DFT results

Calculations on the point defect Hᵢ in BaAl₄O₇ (Pnma) (under the most favorable growth conditions for the defect) with r2SCAN with HSE06 band edges (remark: further charges may be stable) yield a formation energy in the +1 charge state with the Fermi level at the valence band maximum of -2.36 eV and a formation energy in the -1 charge state with the Fermi level at the valence band maximum of 6.10 eV.

With r2SCAN+rVV10, we obtain for AgBiSe₂ (I4₁/amd) an energy above the convex hull of 46 meV per atom, a cohesion energy of 3.06 eV atom⁻¹, a D_calc of 8.03 g/cm^3 and a formation energy per atom including spin-orbit coupling of -0.231 eV atom⁻¹. Experimentally, AgBiSe2 (P-3m1) has a formation enthalpy of -94.1 kJ/mol (298 K, EMF). Experimentally, AgBiSe2 (room-temperature phase, hexagonal, P-3m1) has a density of 7.94 g/cm³ (298 K, X-ray).